| crystal | space group | functional | result |
|---|---|---|---|
| CaCo3B2 | P6/mmm, #191 | r²SCAN | mean Bader charge (Ca) 1.28 e; mean Bader charge (Co) -0.14 e; mean Bader charge (B) -0.43 e |
| KBaUS4 | I4mm, #107 | r²SCAN+rVV10 | mean Bader charge (K) 0.85 e; mean Bader charge (Ba) 1.55 e; mean Bader charge (U) 2.14 e; mean Bader charge (S) -1.13 e |
| Pd3In2Sb2 | P21/c | r²SCAN | mean Bader charge (Pd) -0.61 e; mean Bader charge (In) 0.65 e; mean Bader charge (Sb) 0.26 e |
| SrPtIn | P-62m, #189 | r²SCAN | mean Bader charge (Sr) 1.36 e; mean Bader charge (Pt) -1.53 e; mean Bader charge (In) 0.18 e |
| MnPt12Al3 | P4/mmm | r²SCAN | mean Bader charge (Mn) 1.12 e; mean Bader charge (Pt) -0.64 e; mean Bader charge (Al) 2.17 e |
| YFe5P3 | Pnma, #62 | r²SCAN | mean Bader charge (Y) 1.68 e; mean Bader charge (Fe) 0.41 e; mean Bader charge (P) -1.25 e |
| Rb2HgPdCl6 | I4/mmm, #139 | r²SCAN+rVV10 | mean Bader charge (Rb) 0.90 e; mean Bader charge (Hg) 0.86 e; mean Bader charge (Pd) 0.72 e; mean Bader charge (Cl) -0.56 e |
| Sc5Co2Sb | I4/mcm | r²SCAN | mean Bader charge (Sc) 1.35 e; mean Bader charge (Co) -2.21 e; mean Bader charge (Sb) -2.33 e |
| YCo2Ga | Pmma, #51 | r²SCAN | mean Bader charge (Y) 1.59 e; mean Bader charge (Co) -0.40 e; mean Bader charge (Ga) -0.79 e |
| KNa2CoO4 | I-42m, #121 | r²SCAN+U | mean Bader charge (K) 0.84 e; mean Bader charge (Na) 0.88 e; mean Bader charge (Co) 1.72 e; mean Bader charge (O) -1.08 e |
| TaNbMo2 | P4/mmm, #123 | r²SCAN | mean Bader charge (Ta) 0.55 e; mean Bader charge (Nb) 0.58 e; mean Bader charge (Mo) -0.57 e |
| Ca2HgBr6 | C2/m, #12 | r²SCAN+rVV10 | mean Bader charge (Ca) 1.56 e; mean Bader charge (Hg) 0.77 e; mean Bader charge (Br) -0.65 e |
| Ti2IrN | R-3m, #166 | r²SCAN | mean Bader charge (Ti) 1.59 e; mean Bader charge (Ir) -1.34 e; mean Bader charge (N) -1.83 e |
| Ba2Mg3Bi4 | Cmce, #64 | r²SCAN+rVV10 | mean Bader charge (Ba) 1.23 e; mean Bader charge (Mg) 1.47 e; mean Bader charge (Bi) -1.71 e |
| Ge4SeS3 | Pm, #6 | r²SCAN+rVV10 | mean Bader charge (Ge) 0.76 e; mean Bader charge (Se) -0.61 e; mean Bader charge (S) -0.81 e |
| SrRh3P3 | C2/m, #12 | r²SCAN | mean Bader charge (Sr) 1.46 e; mean Bader charge (Rh) -0.26 e; mean Bader charge (P) -0.23 e |